DFT results

| Formula | Symmetry | Functional | Result |
|---|---|---|---|
| MoN6Zr5 | P-6m2 | SevenNet-l3i5 (machine-learned potential) | Voigt–Reuss–Hill shear modulus 114.8 GPa; isotropic Young's modulus in the Voigt–Reuss–Hill (VRH) scheme 301.8 GPa; second-order elastic constant C11 417.4 GPa; second-order elastic constant C12 196.8 GPa; second-order elastic constant C13 189.4 GPa; second-order elastic constant C33 463.8 GPa |
| Ba3O4Pt | I4/mmm | GGA-PBEsol | Voigt–Reuss–Hill shear modulus 34.60 GPa; isotropic Young's modulus in the Voigt–Reuss–Hill (VRH) scheme 92.42 GPa; second-order elastic constant C11 212.9 GPa; second-order elastic constant C12 128.8 GPa; second-order elastic constant C13 32.31 GPa |